Compound, Symmetry, Case, Theory, Remark, Result
yttrium ruthenium platinum carbide (Y₂RuPtC), P4/mmm, 99Ru Mössbauer parameters, r²SCAN, -, isomer shift at Ru nuclei with respect to a metallic Ru absorber -0.03 mm/s; Ru quadrupole coupling constant -2.32 mm/s; zz component of the Ru electric-field-gradient tensor in its principal axis system -30.0 ×10²¹ V/m²; EFG asymmetry parameter η at the Ru site 0.00
Sr2SiCN4, C2/m, "Sb substituting for Si, 1 in 4", PBEsol+D3, -, net spin magnetization integrated over the cell 1 μB; largest local spin magnetic moment μ_spin 0.237 μB
Li4Au5, I4/mmm, -, r²SCAN, -, nearest-neighbour Au–Au distance 2.73 Å; shortest Li–Au distance 2.78 Å
Pt3Pb2Se2, Cmcm, -, r²SCAN, -, shortest Pt–Se distance 2.43 Å; shortest Pt–Pb distance 2.77 Å
RbLi(BH4)2, Cmc21, -, r²SCAN, has imaginary modes; without LO-TO splitting, highest-frequency Γ mode without LO–TO splitting 2456 1/cm
rubidium indium phosphide (Rb₃InP₂), P1̄, -, r2SCAN+rVV10, -, VB1–VB2 splitting 0.05 eV
intermetallic BaNi₃, R3̄m, -, PET-OMat-S (machine-learned potential), -, E_form 0.0 eV per atom
thallium indium disulfide (TlInS₂), C2/c, spin-restricted, r2SCAN+rVV10, -, density 5.87 g/cm³; cohesive energy (E_coh) 3.45 eV per atom
barium copper sulfur fluoride (BaCuSF), P4/nmm, V(S), r2SCAN with HSE06 band edges, further charges may be stable, emission FWHM at 300 K for electron capture in charge state +2 0.41 eV
intermetallic LaY₂Ni, Pnma, -, r²SCAN, -, atomic volume 28 Å3/atom
lanthanum yttrium oxide (LaY₇O₁₂), C2/c, "N(O), 8f (0.11, 0.13, 0.76), growth conditions giving the lowest defect formation energy", r2SCAN with HSE06 band edges, -, formation energy ΔE_f with the Fermi level at the center of the bandgap 1.56 eV
intermetallic CaNb₂Ru₃, P4/mmm, -, PET-OMat-S (machine-learned potential), -, B_0 152 GPa